Compound & Space group & System & Method & Remark & Result \\
\hline
hexagonal intermetallic Zr$_{3}$Pt$_{2}$AuAl$_{3}$(10$\bar{1}$0) slab & P$\bar{6}$2m & 5.9-Å-thick slab & LDA & - & DOS near E$_{F}$ (about ±0.2 eV) 0.692 states/eV per atom \\
cubic indium chromium sulfide (InCr$_{2}$S$_{4}$) & Fd$\bar{3}$m & - & r2SCAN & metallic, and in good metals electrons carry most of the heat & B/G 3.63; longitudinal sound velocity 5.25 km/s; transverse speed of sound 2.36 km/s; v$_{m}$ 2.66 km/s; Debye temperature 291 K; minimum lattice thermal conductivity 0.75 W/m·K \\
cubic intermetallic FeRhPdGa & F$\bar{4}$3m & - & PBEsol & - & ΔH$_{f}$ -0.34 eV/atom \\
triclinic cesium potassium oxide (CsK$_{2}$O) & P$\bar{1}$ & - & r²SCAN+rVV10 & - & mean atomic volume 43.2 Å3/atom \\
tetragonal intermetallic Ti$_{4}$NbGa$_{3}$ & I4/mcm & - & r2SCAN & - & modulus of the niobium nuclear quadrupole coupling e²Qq/h 129 MHz; highest nuclear quadrupole resonance frequency of niobium 21.5 MHz \\
rhombohedral bismuth sulfide (Bi$_{3}$S$_{4}$) & R$\bar{3}$m & - & r²SCAN+rVV10 & - & E$_{exf}$ per unit area 18.4 meV/Å²; exfoliation energy without dispersion correction 3.7 meV/Å² \\
tetragonal intermetallic BaPt$_{3}$In$_{4}$ & P4/mmm & - & r2SCAN & - & unscreened intraband plasma energy 5.15 eV; minimum Drude plasma frequency over polarization directions 4.49 eV; lowest bulk plasmon energy 11.57 eV; Q$_{LSP}$ (−ε′/ε″) at 633 nm 0.70; solar absorptance of an opaque sample 33 %; luminous transmittance of a 10 nm thick film 39 % \\
tetragonal chromium iridium phosphide (CrIr$_{5}$P) & P4/mmm & - & r2SCAN & - & mean atomic volume 14.0 Å3/atom \\
SrCa3Ag6Ga2 & R3m & - & r²SCAN+SOC & - & ΔH$_{f}$ -0.30 eV/atom \\
monoclinic Mg$_{2}$MnP$_{2}$O$_{8}$(13$\bar{1}$) slab & P2$_{1}$/c & terminated by O over O, O and O, from the bulk band edges & r²SCAN+U & - & surface electron affinity 2.34 eV \\
tetragonal CeP$_{2}$S$_{6}$ & P4$_{2}$/m & - & r²SCAN+rVV10 & - & V$_{zz}$ at the Ce nucleus 8.38 ×10²¹ V/m²; EFG asymmetry parameter η at the Ce site 0.00; V$_{zz}$ at the P nucleus 1.08 ×10²¹ V/m²; EFG asymmetry parameter η at the P site 0.03 \\
orthorhombic zinc palladium platinum oxide (ZnPdPt$_{2}$O$_{6}$) & Cmmm & (010)-oriented surface, terminated by half a layer of ZnPd over 2 O, from the bulk band edges & r2SCAN & - & surface electron affinity 2.79 eV \\
Fd-3m Gd2Sn2O7(110) on F-43m AlP(110) & - & - & r²SCAN+rVV10 with HSE06 band edges & 4f levels left out & valence band lineup (Gd$_{2}$Sn$_{2}$O$_{7}$ measured from AlP) -3.14 eV; conduction band lineup (Gd$_{2}$Sn$_{2}$O$_{7}$ measured from AlP) -0.852 eV \\
Sc6MgTe2 & P-62m & - & r2SCAN & - & real part ε$_{1}$ of the complex permittivity for 633 nm light -1.5; imaginary part of the dielectric function at 633 nm 13 \\
rhombohedral K$_{3}$B$_{6}$O$_{10}$Br & R3m & Br vacancy, in the growth limit that most favours this defect & r²SCAN with HSE06 band edges & - & formation energy E$_{f}$ of the defect with charge +1 for a Fermi level at the top of the valence band -3.06 eV; formation energy E$_{f}$ of the defect with charge 0 for a Fermi level at the top of the valence band 1.56 eV; formation energy E$_{f}$ of the defect with charge -1 for a Fermi level at the top of the valence band 7.84 eV \\
C28H40NiO2P2 & P-1 & - & r²SCAN+SOC & - & hole-band spin splitting 0.00 meV; linear spin-splitting coefficient for holes 0.00 eV Å; energy separation of the spin-split conduction bands 0.00 meV; spin-splitting coefficient α for conduction electrons 0.00 eV Å \\
rhombohedral rubidium potassium tin oxide (RbKSn$_{2}$O$_{3}$) & R$\bar{3}$m & - & TASK & - & calculated TASK band gap indirectness (E$_{dir}$ − E$_{g}$) 0.00 eV \\
tetragonal AlCuGeTe$_{4}$ & I$\bar{4}$ & - & r²SCAN+SOC & The undoped crystal's own electrons and holes change the coefficient by 10 μV/K or more up to 10¹⁸ per cm³ at 300 K, up to 10¹⁹ at 600 K and up to 10²⁰ at 900 K, and the second set's often at heavier doping and lower temperature too. Those values hang on the gap, and on giving electrons and holes the same relaxation time. r2SCAN usually makes a gap too narrow. HSE06 gives these bands a gap of 0.56 eV & electrical conductivity per relaxation time σ/τ of the undoped material at 300 K 0.036 ×10¹⁸ per Ω m s; electrical conductivity per relaxation time σ/τ of the undoped material at 600 K 0.48 ×10¹⁸ per Ω m s; electrical conductivity per relaxation time σ/τ of the undoped material at 900 K 1.6 ×10¹⁸ per Ω m s \\
trigonal intermetallic Fe$_{7}$Al$_{2}$ & P$\bar{3}$m1 & (0001) plane strained biaxially by +3.6%, remaining dimensions unchanged & EAM (force field) & - & frequency of the lowest Γ-point optical mode (negative values denote imaginary frequencies) 105.5 cm⁻¹ \\
Ni2In-type GaPtMn & - & - & MACE-MPA-0 (a learned potential that was trained on PBE), at its own relaxed structure and not DFT's & - & ΔH$_{f}$ -0.46 eV/atom \\
tetragonal CuBiOSe & P4/nmm & - & rev-vdW-DF2 & - & C$_{33}$ 95.3 GPa; C$_{44}$ 29.0 GPa; C$_{66}$ 42.0 GPa \\
film of ZrIr$_{3}$(111) [Pm$\bar{3}$m] on molybdenum ditelluride (0001) [P6$_{3}$/mmc] & - & - & r²SCAN+rVV10 & this method failed a lab check: work of separation & work of interfacial separation 1.43 J/m^2 \\
SrY5Zn6 & Cmmm & - & r2SCAN & - & V$_{zz}$ at the Sr nucleus 0.89 ×10²¹ V/m²; EFG asymmetry parameter η at the Sr site 0.74; modulus of the strontium nuclear quadrupole coupling e²Qq/h 6.59 MHz; highest nuclear quadrupole resonance frequency of strontium 1.05 MHz \\
La2SnS5 & Pbam & Sn vacancy, in the growth that favours it most & r²SCAN with HSE06 band edges & - & formation energy E$_{f}$ of the defect with charge 0 for a Fermi level at the top of the valence band 2.00 eV; formation energy E$_{f}$ of the defect with charge -1 for a Fermi level at the top of the valence band 3.13 eV; formation energy E$_{f}$ of the defect with charge -2 for a Fermi level at the top of the valence band 3.62 eV \\
orthorhombic In$_{4}$AsP$_{3}$ & Amm2 & - & r²SCAN+rVV10 & - & pressure coefficient of the band gap dE_g/dP 82.2 meV/GPa; calculated hydrostatic deformation potential of the gap (dE_g/dlnV) -5.58 eV; calculated a$_{V}$ (lowest direct gap) -5.58 eV; inverse volume compressibility 67.9 GPa \\
monoclinic AuPS$_{2}$ & Pm & 2D slab, N = 2 layers & r²SCAN+D3(BJ) & - & cleaving energy 0.39 J/m^2 \\
Ca4In3Ga & P4/mmm & - & r2SCAN & - & plasma frequency ω$_{p}$ 5.87 eV; root-mean-square Fermi velocity 9.23 ×10⁵ m/s; ρλ 13.6 ×10⁻¹⁶ Ω m²; minimum plasma energy ħω_p 5.57 eV; ħω_p (max) 6.02 eV; resistivity–mean free path product along the best axis 12.9 ×10⁻¹⁶ Ω m² \\
monoclinic HfO2 & P21/c & C on O's site next to interstitial H & PBE0 & C_O–H_i(+5) may not be converged & E(5+/3+) - E$_{VBM}$ 2.43 eV \\
triclinic C$_{13}$H$_{11}$CuN$_{3}$O$_{5}$S & P1 & - & r²SCAN+rVV10 & - & elastic modulus c$_{24}$ -2.7 GPa; elastic modulus c$_{25}$ 0.6 GPa; elastic modulus c$_{26}$ -0.1 GPa; elastic modulus c$_{34}$ -1.7 GPa; elastic modulus c$_{35}$ -0.8 GPa; elastic modulus c$_{36}$ -0.1 GPa \\
Cu2SiS3 & Imm2 & - & HSE06 & - & longest Si bond length in the first coordination shell 2.259 Å \\
orthorhombic zinc tin oxide (ZnSn$_{2}$O$_{5}$) & Cmcm & - & HSE06 & - & calculated smallest direct gap 3.037 eV \\
monoclinic NbP$_{2}$O$_{7}$ & P2$_{1}$ & T = 300 K & r2SCAN & - & phonon thermal conductivity (κ$_{ph}$) 2.4 W/m·K; isotopically pure κ$_{ph}$ 2.4 W/m·K; lattice thermal conductivity at a grain size of 100 nm 1.9 W/m·K; phonon thermal diffusivity 1.3 mm²/s; volumetric heat capacity at constant volume 1.87 MJ/(m³ K); anharmonic phonon line width in % of frequency (heat-capacity-weighted average) 2.2 \\